Q: What does r2SCAN give for tetragonal Na₂SrUS₄ in I-4m2?
A: The absolute local spin moment on U including SOC is 1.83 Bohr magnetons and the total spin moment M_spin with spin–orbit coupling (SOC) is 1.92 μB per formula unit.

Q: What does r2SCAN give for hexagonal ScIr₃B₂ in P6/mmm?
A: The average Sc Bader charge is 1.59 e, the average Ir Bader charge is -0.61 e and the average B Bader charge is 0.12 e.

Task: estimate the HSE06 result for a pair made of Ga incorporated on the Si sublattice and antisite Si on the C sublattice in 4H-silicon carbide (remark: Ga_Si–Si_C can rearrange into a lower defect).
Answer: (-/0) acceptor level above the valence band 1.42 eV and (-/0) acceptor level below the conduction band 1.72 eV

Q: What does r2SCAN give for orthorhombic Au₂GaSn in Pmmn?
A: The Fermi-level density of states g(EF) in the presence of SOC is 0.30 per eV per atom.

Task: estimate the HSE06 result for FrInH4 in I41/amd.
Answer: calculated electronic band gap 5.05 eV

Task: estimate the r2SCAN+U result for MgAlVO4 in Imma.
Answer: effective hole mass along the crystallographic c axis 6.5 m0, hole effective mass along the b axis 9.3 m0 and hole effective mass along the a axis 16 m0

Q: What does r2SCAN give for K2GdF5 in Pnma?
A: The total magnetic moment per atom is 0.00 Bohr magnetons per atom.

Q: What does r2SCAN give for orthorhombic Ti₃AuC in Cmcm?
A: The rigidity modulus is 83.6 GPa, the Young's modulus is 215 GPa, the ν is 0.29, the D_calc is 8.04 g/cm³, the K is 167 GPa and the Ranganathan–Ostoja-Starzewski anisotropy index is 0.27.